DFT results

Calculations on the (101) surface of TiSnF6 (P1) with DFT-r2SCAN yield a surface energy of 0.24 J/m2.